Calculations on HfPd2Au6 [#12] with DFT-r2SCAN yield a Fermi-level DOS projected onto Hf 5d orbitals (per eV per Hf atom) of 0.66, a Fermi-level DOS projected onto Pd 4d orbitals (per eV per Pd atom) of 0.19 and a Fermi-level DOS projected onto Au 5d orbitals (per eV per Au atom) of 0.082. Calculations on HfZr14Ti [#38] with DFT-r2SCAN yield a Fermi-level DOS projected onto Hf 5d orbitals (per eV per Hf atom) of 0.89, a Fermi-level DOS projected onto Zr 4d orbitals (per eV per Zr atom) of 1.01 and a Fermi-level DOS projected onto Ti 3d orbitals (per eV per Ti atom) of 1.02. Calculations on Mn2NiSb6 [#162] with DFT-r2SCAN yield a Fermi-level DOS projected onto Mn 3d orbitals (per eV per Mn atom) of 0.40, a Fermi-level DOS projected onto Ni 3d orbitals (per eV per Ni atom) of 0.45, a Fermi-level DOS projected onto Sb 5s orbitals (per eV per Sb atom) of 0.039 and a Fermi-level DOS projected onto Sb 5p orbitals (per eV per Sb atom) of 0.36. Calculations on W5Mo7 [#10] with DFT-r2SCAN yield a Fermi-level DOS projected onto W 5d orbitals (per eV per W atom) of 0.39 and a Fermi-level DOS projected onto Mo 4d orbitals (per eV per Mo atom) of 0.47. With r²SCAN+rVV10, we obtain for CoPd2Se6 [#12] a Fermi-level DOS projected onto Co 3d orbitals (per eV per Co atom) of 0.44, a Fermi-level DOS projected onto Pd 4d orbitals (per eV per Pd atom) of 0.093 and a Fermi-level DOS projected onto Se 4p orbitals (per eV per Se atom) of 0.28. With DFT-r2SCAN, we obtain for Sc5PdAu4 [P4/mmm] a Fermi-level DOS projected onto Sc 3d orbitals (per eV per Sc atom) of 0.73, a Fermi-level DOS projected onto Pd 4d orbitals (per eV per Pd atom) of 0.18 and a Fermi-level DOS projected onto Au 5d orbitals (per eV per Au atom) of 0.090. With DFT-r2SCAN, we obtain for La8RuIr2Pt [P2/m] a Fermi-level DOS projected onto La 5d orbitals (per eV per La atom) of 0.87, a Fermi-level DOS projected onto La 4f orbitals (per eV per La atom) of 0.080, a Fermi-level DOS projected onto Ru 4d orbitals (per eV per Ru atom) of 0.16, a Fermi-level DOS projected onto Ir 5d orbitals (per eV per Ir atom) of 0.11 and a Fermi-level DOS projected onto Pt 5d orbitals (per eV per Pt atom) of 0.071. With DFT-r2SCAN, we obtain for Sc2Ti3Co2 [C2/m] a Fermi-level DOS projected onto Sc 3d orbitals (per eV per Sc atom) of 0.83, a Fermi-level DOS projected onto Ti 3d orbitals (per eV per Ti atom) of 0.86 and a Fermi-level DOS projected onto Co 3d orbitals (per eV per Co atom) of 0.39.